We ran LAK on Pb6S2SeTe3 (C2/m) and found that its median optical transition energy is 2.766 eV.

We ran GGA-PBEsol on TaNaF6 (R-3m) and found that its median optical transition energy is 11.55 eV.

When CsSrBi (P4/nmm) (at 2 GPa) is calculated with r²SCAN, the median optical transition energy is 3.698 eV.

We ran rev-vdW-DF2 on GaBr2 (C2/m) (under 3 GPa pressure) and found that its median optical transition energy is 5.920 eV.

We ran r²SCAN on AgAlSe2 (P-4m2) (+3% biaxial strain in the (001) plane, other dimensions held) and found that its median optical transition energy is 5.635 eV, its strain energy per atom is 16.22 meV per atom and its mean in-plane stress (negative in compression) is 3.354 GPa.

We ran rSCAN on PbSe2 (Pnnm) and found that its median optical transition energy is 3.289 eV.

When c-BN (under +3.6% shear between [110] and [001]) is calculated with HSE06+BSE, the median optical transition energy is 11.39 eV.

We ran r²SCAN on NbAlSr2O6 (Fm-3m) and found that its median optical transition energy is 9.178 eV.

When Ta2SrBaN2O4 (Cm) is calculated with SOGGA11-X, the median optical transition energy is 9.007 eV.

When KFr3BrCl3 (Amm2) is calculated with mBEEF, the median optical transition energy is 11.16 eV.

We ran r²SCAN on ZnO (F-43m) and found that its median optical transition energy is 7.955 eV.

We ran r²SCAN on SrN6 (P21/m) (under uniaxial strain of +1.5% in the [100] direction) and found that its median optical transition energy is 6.170 eV, its strain energy per atom is 0.585 meV per atom and its uniaxial stress σ (positive in tension) is 1.016 GPa.

We ran GW (G0W0@r²SCAN) on AgCuB2C8N8 (F-43m) and found that its median optical transition energy is 9.960 eV.

When CsSnBr3 (P4/mbm) (on the lattice of CsPbBr3) is calculated with r²SCAN, the median optical transition energy is 4.404 eV.

When Ge6AsNO8F6 (R3) is calculated with HSEsol, the median optical transition energy is 8.263 eV.